First-principles data

1. hexagonal SrPd5(10-10) deposited on tetragonal Sr2ZnN2(110): r2SCAN+rVV10 (remark: this method failed a lab check: work of separation) ideal work of separation (W_sep) 2.19 J/m²
2. Nb4Rh5Ir (space group P-1): r2SCAN average partial charge on niobium by Bader partitioning 1.23 e, average partial charge on rhodium by Bader partitioning -0.76 e, average partial charge on iridium by Bader partitioning -1.13 e
3. C8H10N4 (space group P21/c): r2SCAN+rVV10 hole effective mass at 5° from the a* axis 1.3 m0, m*h,b 5.2 m0, hole band mass in a direction inclined at 5° to [001] 5.8 m0
4. Sc2BiAs (space group P63/mmc): r2SCAN ΔHf -1.21 eV per atom
5. C10H13O11Pr (space group P-1): r2SCAN+rVV10 electron effective mass m* 2.60 m0
6. HfTi2Mn (001) (space group Immm), top layer Ti, then HfMn: r2SCAN displacement of surface titanium atoms away from the middle of the slab -0.24 Å
7. yttrium calcium oxoborate (space group Cm), at 300 kelvin: r2SCAN median phonon group velocity (heat-carrying modes) 2.8 km/s
8. PtZnGa (space group Cm): r2SCAN real part of the dielectric function at 633 nm -15, imaginary permittivity ε″ at 633 nm 10
9. C4H6N4O3Se2 (space group P-1), -1.6% equibiaxial strain in (100): HISS (remark: doubtful) harmonic mean of the directional hole effective masses 5.003 m0
10. Sr2Ni3PtGe4 (space group P-4m2): r2SCAN (remark: metallic, and in good metals electrons carry most of the heat) ratio of bulk to shear moduli (K/G) 2.35, P-wave velocity VP 4.39 km/s, shear wave velocity 2.29 km/s, average sound velocity 2.56 km/s, Debye temperature 292 K, amorphous limit of the lattice thermal conductivity 0.73 W/m·K
11. FrHg (space group Cmcm): r2SCAN theoretical bandgap energy 0.00 eV
12. Rb3SmHo2Te6 (space group C2/m): r2SCAN+rVV10 a-axis hole effective mass 0.37 m0, m*h,b 0.37 m0, out-of-plane hole effective mass (⊥ ab) 2.5 m0
13. Sr2Ga3Al5 (space group Ibam): r2SCAN average interband dielectric loss factor ε″ over the 800–2500 nm band 26
14. PbGdCuSe3 (space group Cmcm): r2SCAN+rVV10 hull distance 2 meV/atom, crystal binding energy relative to isolated atoms 4.44 eV per atom, crystallographic density Dx 7.62 g cm⁻³, heat of formation with spin-orbit effects included -1.130 eV per atom [measured: PbGdCuSe3 (orthorhombic): density 7.523 g/cm³ (calculated from X-ray cell)]
15. La3Al15Zr5O37 (space group Cc): r2SCAN (remark: doubtful: the cell isn't fully relaxed) electron effective mass m* 5.33 m0
16. Ag2CuAl2 (space group C2/m): SOGGA density of states N(E) averaged over approximately EF ± 0.2 eV 0.237 states/eV per atom